Simulation summary

At the PBE level, MnMgOS (Cm, No. 8) shows a total magnetic moment per formula unit of 0.00 μB.
According to PBEsol, V2Zn5Fe (C222, No. 21) (remark: doubtful: two programs disagree under PBEsol; another spin order may be lower) has a magnetic moment per formula unit of 0.91 μB.
At the PBE level, CeCrTaO6 (P-1, No. 2) shows a total spin moment of 3.00 μB per formula unit.
At the HSE06 level, MgCdTa4O12 (Cmmm, No. 65) shows a net moment of 0.00 μB per formula unit.
At the r²SCAN level, anti-Ruddlesden–Popper Ca4As2O shows a net magnetic moment of 0.00 μB per formula unit.
At the PBEsol level, CuZr2N2Se2 (P2/m, No. 10) shows a total spin moment per formula unit of 0.00 μB.
At the r²SCAN level, V2Mo2C3 (C2/m, No. 12) shows a net magnetic moment of 0.00 μB per formula unit.
At the r²SCAN level, Mg3O2 (P3m1, No. 156) shows a net magnetic moment of 0.00 μB/formula unit.
According to PBEsol, Mg3HfTi2Ag6 (Cmmm, No. 65) (remark: another spin order may be lower) has a net magnetic moment per formula unit of 2.14 μB.
According to r²SCAN, double perovskite Sr2InNbO6 (P2_1/c, No. 14) has a net moment of 0.00 μB/formula unit.
At the HSE03 level, Ba3FeSb2O6 (P-3m1, No. 164) (remark: another spin order may be lower) shows a magnetic moment of 3.56 μB/formula unit.
According to r²SCAN, molybdenum(IV) telluride (C2/m, No. 12) has a magnetic moment per formula unit of 0.00 μB.
At the HISS level, V3MnO8 (Cm, No. 8) shows a magnetic moment of 6.0 μB per formula unit.
According to r²SCAN, La3Nb2Ge2 (P4/nmm, No. 129) (remark: the magnetic order is undecided) has a total spin moment of 0.44 μB/formula unit.
At the r²SCAN level, Sc3Mg12Si (P21/m) shows a net moment of 0.00 μB per formula unit.
At the PBEsol level, BaSm2Se3 (P-3m1) (remark: another spin order may be lower) shows a magnetic moment of 11.83 μB/formula unit.